DFT results

MgAg2SiS4 (I-4) / GGA-PBEsol / volume of the unit cell (16 atoms): 336.9 Å³
LiGdW2O8 (P2/c) / HSE / unit cell volume: 300.5 Å³ / number of formula units Z: 2 / volume per atom: 12.52 Å³
Hg3Cd3S4Te2 (P3m1) / r²SCAN / conventional cell volume: 345.7 Å³ / number of atoms in the cell: 12 / volume per atom: 28.80 Å³
Zr3HfSc (Cm) / rev-vdW-DF2 / unit cell volume (10 atoms): 226.2 Å³
Mn2SeS (P-6m2) / r²SCAN / cell volume (4 atoms): 73.44 Å³ / volume per atom: 18.36 Å³
Cd2SeTe (P3m1) / LDA / conventional cell volume: 119.0 Å³ / number of formula units Z: 1
ZrZn8Ge3Si4P16 (I-4) / r2SCANh / unit cell volume (64 atoms): 1265 Å³ / volume per atom: 19.76 Å³
Ta5VCN5 (P3m1) / SevenNet-0 (machine-learned potential) / volume of the conventional unit cell: 129.8 Å³ / number of formula units Z: 1 / volume per atom: 10.82 Å³
Pb2Sb3AsO12 (P312) / SevenNet-l3i5 (machine-learned potential) / unit cell volume (Z = 1): 265.8 Å³
Bi2Sb2S3Se3 (Cm) / r2SCAN+D3(BJ) / cell volume V: 530.5 Å³ / number of atoms in the cell: 20 / volume per atom: 26.52 Å³
alpha-quartz-type GaAsO4 (P3121) / HSE / unit-cell volume (Z = 3): 257.8 Å³ / volume per atom: 14.32 Å³
Al5Mn3 (I4/mmm) / r²SCAN / unit cell volume: 225.4 Å³ / number of formula units Z: 2
Y2LiCsO4 (R3m) / r²SCAN / unit-cell volume (hexagonal axes): 374.2 Å³ / number of formula units Z: 3
Zn6CuPt5 (Cmmm) / r²SCAN / unit cell volume (Z = 2): 334.6 Å³
TiAlCsO4 (R3m) / r²SCAN / cell volume V (hexagonal axes): 833.3 Å³ / number of atoms in the cell: 42
Zn4BeSSe4 (R3m) / PET-OMat-S (machine-learned potential) / conventional cell volume (hexagonal axes): 650.2 Å³ / number of atoms in the cell: 30
NiIrSi4 (P4/mmm) / LDA / unit cell volume (Z = 1): 83.14 Å³
ZnNiFe2C (P4/mmm) / HSE (remark: doubtful) / cell volume (Z = 1): 56.79 Å³
SnSiO4 (Cmmm) / PW91 / conventional cell volume: 122.5 Å³ / number of formula units Z: 2
Co21B6Sb2 (Fm-3m) / GGA-PBE / unit cell volume: 1173 Å³ / number of formula units Z: 4
Bi3FeRh4La2 (P-4m2) / N12 (remark: not the ground state) / unit-cell volume (Z = 1): 214.9 Å³ / volume per atom: 21.49 Å³
TaWIr6 (P4/mmm) / r2SCAN+rVV10 / unit cell volume: 117.1 Å³ / number of formula units Z: 1 / volume per atom: 14.63 Å³
GaZnPdBa (R3m) / PET-MAD-S 1.6 (machine-learned potential) / unit cell volume (hexagonal axes, Z = 3): 292.8 Å³ / volume per atom: 24.40 Å³
Ti4NbPd3 (P4/mmm) / r²SCAN / unit cell volume (8 atoms): 128.9 Å³
MgPdGa (I4mm) / GGA-PBEsol / unit cell volume: 94.36 Å³ / number of atoms in the cell: 6
Y2O2(O2) (C2/m) / r²SCAN / unit cell volume: 154.7 Å³ / number of formula units Z: 2
CoMnNbHf (F-43m) / r²SCAN / unit cell volume (16 atoms): 239.5 Å³
SnScBa (P4/nmm) / r2SCAN+rVV10 / volume of the unit cell (6 atoms): 201.9 Å³
MgNaAs (P4/nmm) / LDA / unit cell volume (6 atoms): 130.8 Å³
Sc2NiSi2 (Immm) / r²SCAN / unit-cell volume: 161.1 Å³ / number of formula units Z: 2 / volume per atom: 16.11 Å³
AlCuRuCo (I-4m2) / SevenNet-l3i5 (machine-learned potential) (remark: doubtful: it relaxed to a cell whose proportions differ from the given one's by over 8%) / cell volume (8 atoms): 101.8 Å³
Al6ON3 (P3m1) / r²SCAN / cell volume (Z = 1): 131.4 Å³